Computed values

tetragonal Ba₄HfTi₃O₁₂ (I4mm, No. 107) was studied in an independent-particle absorption spectrum (r2SCAN, shifted to HSE06's gap), where its calculated absorption onset relative to the band gap equals 0.34 eV, its birefringence Δn at 589 nm equals 0.042 and its RI at 589 nm equals 2.25.